Calculations on Ba3Al2P4 (C2/c) with r2SCAN+rVV10 yield a hole eff. mass (9° from ab-plane normal) of 0.24 m₀, an effective hole mass parallel to b of 1.5 m₀ and a valence-band hole effective mass at an angle of 9° to a of 3.2 m₀.
With HSE06, we obtain for Sr3Al2SnGe (Imm2) a formation energy from the elements of -0.55 eV/atom.